Calculated properties

With revTPSS, we obtain for cubic TiCoCuAl (No. 216) a unit cell volume (Z = 4) of 201.5 Å³ and a volume per atom of 12.59 Å³.
With r2SCAN+U, we obtain for tetragonal Tl₇Ni₂F₁₁ (No. 139) a unit cell volume (40 atoms) of 735.6 Å³.
With PBEsol, we obtain for triclinic CaCuAuSn₂ (No. 1) a unit cell volume (20 atoms) of 447.0 Å³ and a volume per atom of 22.35 Å³.
Calculations on CdHg6Se7 (R3m) with PBEsol yield a unit cell volume (hexagonal axes, Z = 3) of 1207 Å³.
With PBE, we obtain for Sn2GeSeTe2 (P-3m1) a unit cell volume (Z = 1) of 175.3 Å³.
With r2SCAN, we obtain for ZrNiCuAl (P-6m2) a unit cell volume of 119.0 Å³ and a number of formula units Z of 2.
With PBEsol, we obtain for Ca6Zn5Ga (Cmmm) a unit cell volume (Z = 2) of 565.5 Å³.
Calculations on triclinic Lu₂ZrO₅ (No. 2) with r2SCAN yield a unit cell volume (Z = 4) of 414.7 Å³.
Calculations on monoclinic HfTiV₂O₈ (No. 8) with PBEsol yield a unit cell volume of 282.8 Å³ and a number of formula units Z of 2.
With PET-MAD-S 1.6+D3(BJ) (machine-learned potential), we obtain for orthorhombic ordered Hg₀.₂₅Zn₀.₇₅S (No. 38) a unit cell volume of 332.3 Å³, a number of atoms in the cell of 16 and a volume per atom of 20.77 Å³.
Calculations on CuAu2Sn3Sb3 (R3m) with r2SCAN yield a unit cell volume (hexagonal axes, 27 atoms) of 656.6 Å³.
Calculations on monoclinic Sr₂ZnO₂I₂ (No. 12) with r2SCAN yield a unit cell volume of 351.1 Å³ and a number of formula units Z of 2.
Calculations on bcc Ir with PBE yield a unit cell volume (2 atoms) of 30.15 Å³ and a volume per atom of 15.08 Å³.
With LDA, we obtain for HfZr2N (Immm) a unit cell volume of 137.6 Å³ and a number of atoms in the cell of 8.
Calculations on orthorhombic La₄PtCu₂Pd (No. 25) with HSE12s yield a unit cell volume of 208.5 Å³ and a number of formula units Z of 1.
Calculations on orthorhombic Ba₃CaTe₂Se₂ (No. 65) with PET-MAD-S 1.6 (machine-learned potential) yield a unit cell volume of 600.4 Å³, a number of formula units Z of 2 and a volume per atom of 37.52 Å³.